{"compound": "PtIrAl2", "space_group": "Fm-3m", "method": "PBEsol", "unit-cell volume (16 atoms) [Å³]": 222.4}
{"compound": "RhPd2AuBe2", "space_group": "P4/mmm", "method": "PBEsol", "unit-cell volume [Å³]": 74.16, "number of atoms in the cell": 6, "volume per atom [Å³]": 12.36}
{"compound": "MgGeO3 ilmenite", "method": "PBEsol", "unit-cell volume (hexagonal axes, Z = 6) [Å³]": 293.8}
{"compound": "tetragonal Ti2VGaC", "space_group": "P4/mmm", "method": "r2SCAN", "unit-cell volume [Å³]": 68.75, "number of formula units Z": 1}
{"compound": "tetragonal Nd2NiO4", "space_group": "I4/mmm", "method": "PBE", "remark": "not the ground state", "unit-cell volume [Å³]": 178.7, "number of formula units Z": 2}
{"compound": "Sr2GeC3H2", "space_group": "P-3m1", "method": "r2SCAN", "unit-cell volume [Å³]": 268.2, "number of atoms in the cell": 16}
{"compound": "L12 LaPd3", "method": "PET-OMat-S (machine-learned potential)", "unit-cell volume [Å³]": 75.69, "number of formula units Z": 1}
{"compound": "YAu3", "space_group": "Pmmn", "method": "LDA", "unit-cell volume (8 atoms) [Å³]": 148.7, "volume per atom [Å³]": 18.59}
{"compound": "NbReS2Se2", "space_group": "Cm", "method": "PBE+D3(BJ)", "unit-cell volume [Å³]": 225.0, "number of atoms in the cell": 12}
{"compound": "W3VS2Se4Te2", "space_group": "P3m1", "method": "rev-vdW-DF2", "unit-cell volume [Å³]": 250.1, "number of atoms in the cell": 12, "volume per atom [Å³]": 20.85}
{"compound": "MgCoH3", "space_group": "Pm-3m", "method": "r2SCAN", "unit-cell volume (Z = 1) [Å³]": 36.00}
{"compound": "GaP", "method": "rSCAN", "unit-cell volume [Å³]": 164.3, "number of atoms in the cell": 8}